Calculations on MnGe(BO3)2 (space group R-3) (double counting: following, kelvin: 600) with PBEsol+DMFT at 600 K, paramagnetic yield a paramagnetic DFT+DMFT gap of 4.6 eV, a maximum persistent local magnetic moment along one axis in the paramagnetic state (DMFT) of 4.9 μ_B and a largest unscreened (instantaneous) local moment along one axis within DMFT of 4.89 μ_B.
Calculations on sodium zinc antimonide (space group #129) (2 GPa) with PBEsol yield a volumetric change of -5.175 %.